Simulation summary

crystal  symmetry  case  method  remark  result
La4Pd2Sn5  C2/m  -  DFT-r2SCAN  -  DOS at the Fermi level (SOC included) 0.50 per eV per atom
La11YIn20O48  F222  -  DFT-HSE06  -  calculated band gap 3.67 eV
NbSb2 (001) on top of CaPdF6 (01-12)  -  -  r2SCAN+rVV10  -  closest atomic contact across the interface 1.95 Å; interface dipole potential -3.79 eV
perovskite WLaN3  -  electrons in the conduction band  HSE06 + SOC  -  thermopower at 600 K for a doping level of 1e+18 cm⁻³ -694 μV K⁻¹; thermopower at 600 K for a doping level of 1e+19 cm⁻³ -496 μV K⁻¹; thermopower at 600 K for a doping level of 1e+20 cm⁻³ -299 μV K⁻¹; thermopower at 600 K for a doping level of 1e+21 cm⁻³ -120 μV K⁻¹
NiLaP  I41md, no. 109  on the lattice of LaNiAs  DFT-HSE06  -  lowest ω_opt(Γ) (< 0 if imaginary) 78.92 cm^-1
Ba2Fe2O5  Imma  -  r2SCAN+U  -  one-dimensional rms displacement of Ba atoms at 0 K 0.035 Å; one-dimensional rms displacement of Fe atoms at 0 K 0.041 Å; one-dimensional rms displacement of O atoms at 0 K 0.062 Å
Ni2Mg3  R-3, no. 148  -  DFT-r2SCAN  -  nearest-neighbour Ni–Ni distance 2.42 Å; nearest-neighbour Mg–Ni distance 2.55 Å
In2Ca  P63/mmc, no. 194  -  DFT-r2SCAN  -  shear elastic modulus 34.1 GPa; elastic modulus 81.9 GPa; Poisson ratio 0.20; theoretical density 5.52 g/cm³; bulk modulus under hydrostatic loading 44.7 GPa; universal anisotropy index A^U 0.20
FeGeOSe  Pca21  -  r2SCAN+rVV10  -  average spin moment per Fe atom including induced moments 4 Bohr magnetons
Na (100) on top of Sr2Nb5O9 (001)  -  -  r2SCAN+rVV10  -  separation work 1.28 J/m²; closest atomic contact across the interface 2.46 Å; work function difference (Na minus Sr2Nb5O9) -0.286 eV
HgZn4S3Se2  Imm2  -  DFT-HSE06  -  a 3.960 Å; b-axis lattice constant 3.977 Å; unit cell dimension c 28.33 Å; theoretical density 5.330 g/cm³; average nearest-neighbor distance ⟨d_NN⟩ 2.405 Å
Zn3BeS4  I-42m  temperature: 300  r2SCAN+rVV10  -  κ_L along c at 300 K (r2SCAN-BTE) 19.82 W m-1 K-1
AlAuTe  C2/m, no. 12  -  r2SCAN + SOC  The undoped crystal's own electrons and holes change the coefficient by 10 μV/K or more up to 10²⁰ per cm³ at 300 K, up to 10²⁰ at 600 K and up to 10²⁰ at 900 K, and the second set's often at heavier doping and lower temperature too. Those values, of which some even have their sign reversed, hang on the overlap, and on giving electrons and holes the same relaxation time. r2SCAN can close a real gap. HSE06 gives these bands no gap  σ/τ at zero doping and T = 300 K 48 ×10¹⁸ per Ω m s; σ/τ at zero doping and T = 600 K 52 ×10¹⁸ per Ω m s; σ/τ at zero doping and T = 900 K 57 ×10¹⁸ per Ω m s
zeta-Fe2N-type W2C  -  -  DFT-r2SCAN  -  Drude plasma energy 5.1 eV; ⟨v_F²⟩^(1/2) 0.51 ×10⁶ m/s; density of states at the Fermi level for both spins 0.47 per eV per atom; λ_ep 0.77; transport electron-phonon coupling constant 0.77; phonon energy at which the cumulative transport electron-phonon coupling reaches half its total 16 meV
Rh5Y2Sb2  P4/mmm, no. 123  -  DFT-r2SCAN  -  real part of the dielectric function at 633 nm -3.2; Im(ε) at 633 nm 22
Cr2MnF8  I-42m, no. 121  at 300 K  r2SCAN+U  -  median v_g (heat carriers, highest-κ direction) 2.2 km/s; median τ of heat-carrying phonons along the κ_max direction 3.5 ps
zinc-blende SiGe  -  F interstitial adjacent to B at the Ge position (F_i–B_Ge), an ordered alloy  DFT-HSE06  B_Ge–F_i can rearrange into a lower defect; F_i can rearrange into a lower defect  complex binding energy ((B_Ge–F_i)^2- from B_Ge^- + F_i^-, isolated defects minus complex) -0.29 eV
AgI3  R-3m  at 3 GPa  CAM-B3LYP  -  calculated direct band gap 3.091 eV
RuNbB  Pmma, no. 51  -  DFT-r2SCAN  -  average Nb Bader charge 1.41 e; average Ru Bader charge -0.57 e; average B Bader charge -0.84 e
BaMnPF  P4/nmm  -  DFT-r2SCAN  -  main component V_zz of the EFG tensor at Ba -3.01 ×10²¹ V/m²; electric field gradient asymmetry η at the barium nucleus 0.00; abs(C_Q) for Ba 17.2 MHz; max. NQR freq. (Ba) 8.58 MHz; main component V_zz of the EFG tensor at Mn 2.93 ×10²¹ V/m²; electric field gradient asymmetry η at the manganese nucleus 0.00
Cd2MoO7Se  P21, no. 4  -  Boltzmann equation in r2SCAN  -  r2SCAN BTE coherent share of κ_lat at 300 K 37.92 %; κ_L,max/κ_L,min (r2SCAN, 300 K) 1.29; κ_lat along the lowest-conductivity axis (T = 300 K, r²SCAN) 0.77 W m-1 K-1; average frequency-normalised phonon broadening at 300 K at the r2SCAN level 6.7 %; κ_l,avg (300 K, phonon BTE, r2SCAN) 0.86 W m-1 K-1
MoRh  R-3m  -  PBEsol+DMFT  -  largest local d moment surviving at long times in the paramagnet 0.069 Bohr magnetons; maximum equal-time d-shell moment 1.784 Bohr magnetons; quasiparticle mass enhancement factor m*/m_b 1.148
KCrSe2O8  C2/m, no. 12  -  DFT-r2SCAN  -  nearest-neighbour Se–O distance 1.61 Å; nearest-neighbour Cr–O distance 1.95 Å; nearest-neighbour K–O distance 2.81 Å
PbCuAu2Se4  I-42m, no. 121  -  rev-vdW-DF2  -  calculated band gap 0.00 eV